Computed values

According to GGA-PBEsol, Pb2CdS2Se (C2) has a unit-cell volume of 588.9 Å³, a number of formula units Z of 4 and a volume per atom of 24.54 Å³. At the GGA-PBEsol level, Al7P2NSb4 (R3m) shows a cell volume V (hexagonal axes) of 996.4 Å³ and a number of atoms in the cell of 42. According to r2SCAN+rVV10, cesium cobalt iron oxide (Cs3CoFeO5) (P3m1) has a cell volume (10 atoms) of 236.9 Å³. At the MS2 level, cubic antiperovskite Ca3GeO (Pm-3m) shows a conventional cell volume of 105.2 Å³, a number of formula units Z of 1 and a volume per atom of 21.03 Å³. According to r²SCAN, the Li-Ba-Pd compound Li16Ba6Pd7 (Fm-3m) has a unit cell volume of 2579 Å³, a number of formula units Z of 4 and a volume per atom of 22.23 Å³. According to OFR2, titanium carbide (Ti3C2) (P-3m1) has a cell volume (5 atoms) of 59.72 Å³ and a volume per atom of 11.94 Å³. According to r²SCAN, WP2O7 (I-42d) has a unit-cell volume of 508.8 Å³, a number of atoms in the cell of 40 and a volume per atom of 12.72 Å³. According to GGA-PBEsol, Cu2CdHfSe2Te2 (Fmm2) has a unit cell volume of 839.9 Å³ and a number of formula units Z of 4. According to r²SCAN, ReSTe (F-43m) has a cell volume of 1041 Å³, a number of atoms in the cell of 48 and a volume per atom of 21.69 Å³. At the r²SCAN level, manganese chromium sulfide (MnCrS2) (C2/m) shows a volume of the unit cell (32 atoms) of 532.5 Å³. At the GGA-PBEsol level, InB4NSb4 (R3m) shows a unit-cell volume (hexagonal axes, 30 atoms) of 526.7 Å³. At the GGA-PBEsol level, AlZnAsSe (R3m) shows a cell volume (hexagonal axes) of 271.1 Å³ and a number of atoms in the cell of 12.